DFT results

Q: What does r2SCAN give for Co5GaS8 (F-43m)?
A: The unit cell volume (56 atoms) is 864.1 Å³.